Simulation summary

Task: estimate the DFT (LDA) result for IrWTa2 (#225).
Answer: unit cell volume 253.0 Å³ and number of atoms in the cell 16

Task: estimate the DFT (r2SCAN) result for MgCdZn2Te4 (Fmm2).
Answer: volume of the unit cell 1006 Å³ and number of formula units Z 4